| formula | symmetry | case | lab value | method | remark | computed band gap [eV] |
|---|---|---|---|---|---|---|
| NiZn6 | Cmcm | - | - | r2SCAN | - | 0.00 |
| MoWAl | Cmcm | - | - | HSE06 | - | 0.00 |
| ordered RuGe0.2Si0.8 | P4/mmm | - | - | HSE06 | - | 0.00 |
| SrS3 | P-42_1m | (1 0 0) slab, thickness t = 16.6 Å | - | mBEEF | - | 1.87 |
| SnSe2 | P6_3/mmc | - | SnSe2 (P-3m1): band gap = 1.03 eV | HISS+SOC | - | 0.00 |
| CsRb2MnO4 | I-42m | under 0.5 GPa | - | AM05 | - | 1.15 |
| VOCl3 | Pnma | - | - | HSE06 | - | 3.88 |
| FeCoGa | I4mm | (100) surface, 7.1 Å film | - | PBEsol | - | 0.00 |
| Ca2SnGe2 | P4/mbm | - | - | HSE06 | - | 0.00 |
| BeZn4S4Te | R3m | uniaxial [11-20] strain of -2.4% | - | HISS | - | 1.37 |
| Mg2Ir2Ge | C2/c | - | - | r2SCAN | - | 0.00 |
| Li4AlIrO6 | C2 | - | - | HSE06 | - | 1.11 |
| Zr3P | P4_2/n | - | - | r2SCAN | - | 0.00 |
| ordered Hg0.75Zn0.25S | Amm2 | Ima2-type ordering | - | r2SCAN | - | 0.26 |
| Yb2CuOsO6 | C2/m | - | - | HSE06 | - | 0.69 |
| CaSn2Se3 | Immm | - | - | HSE06 | - | 0.75 |
| GdTe3 | Cmcm | - | - | HSE06+D3(BJ) | - | 0.00 |
| Li5NCl2 | R-3m | - | - | HSE06 | - | 3.10 |
| NaErO2 | R-3m | - | - | HSE06 | 4f levels left out | 5.88 |
| ZrV2 | P6_3/mmc | (10-10) slab, thickness t = 4.5 Å | bulk ZrV2 (Fd-3m): band gap = 0 eV (a metal, no gap) | HSE06 | - | 0.00 |
| HfPd2Ag | I4/mmm | - | - | PBEsol | - | 0.00 |
| Cs4Re6S13 | C2/c | - | - | HSE06 | - | 2.20 |
| LaNiGe2 | Cmcm | (0 0 1) slab, thickness t = 4.2 Å | - | HSE06 | - | 0.00 |
| Ti4NbC4 | I4/m | - | - | r2SCAN | - | 0.00 |
| Th5GeSb4 | I4/m | - | - | r²SCAN+rVV10 | - | 0.00 |
| Ge5P12S5 | Pm | - | - | HSE06 | - | 0.98 |
| YFeGa | P4/nmm | - | - | PBEsol | - | 0.00 |
| SiO2 | I-42d | - | SiO2 (amorphous): band gap = 8.9 eV (approximate) | HSE06 | - | 7.72 |
| KPbBiTeO6 | P2_1 | - | - | HSE06 | - | 2.83 |
| TmAc2ScS6 | P2_1/c | - | - | r2SCAN | 4f levels left out | 2.48 |
| ordered Ga0.6Al0.4P0.8Sb0.2 | R3m | (11-20) slab, thickness t = 7.9 Å | - | SCAN+rVV10 | - | 1.15 |
| CaMgTi4O8 | Amm2 | - | - | LDA | - | 0.00 |